DFT results

With r2SCAN+rVV10, harmonic, we obtain for C15 SrPt2 a lowest wavenumber of the cell-doubling phonons calculated with r2SCAN (negative if imaginary) of 57 cm-1, a highest Γ-point phonon frequency without LO-TO splitting (r2SCAN) of 197 cm-1, a r2SCAN-calculated lowest optical vibrational frequency at Γ (minus sign for imaginary modes) of 85 cm-1, a first moment of the normalized r2SCAN phonon density of states of 115 cm-1, a DFT-r2SCAN zero point energy of 21.4 meV atom⁻¹ and a ratio of the upper to the lower edge of the first phononic band gap (r2SCAN with van der Waals correction, 1 if gapless) of 1.